First-principles data

- Bi2SiO5 in Cmc21: a photodiode's simulation (drift-diffusion, with HSE06's gap and AMSET on r2SCAN's bands) photodiode 3 dB bandwidth 2.43 GHz, efficiency-bandwidth product 2.43 GHz, saturation current density J_sat 716.5 A/cm², QE at 193 nm 100 %
- chalcopyrite LiInTe2 in I-42d: a photodiode's simulation (drift-diffusion, with HSE06's gap and AMSET on r2SCAN's bands) (remark: for evenly absorbed light, since the calculation absorbs none) photodiode 3 dB bandwidth 2.07 GHz, saturation current density J_sat 346.7 A/cm²
- MgSnN2 in P21/c, wavelength: 470, thickness: 500, diameter: 20, bias: 1.2, gap: HSE06, bands: semilocal: a photodiode's simulation (drift-diffusion, with HSE06's gap and AMSET on r2SCAN's bands) photodiode 3 dB bandwidth 38.75 GHz, QE at 470 nm 94 %, efficiency-bandwidth product 36.24 GHz, saturation current density J_sat 8110.4 A/cm²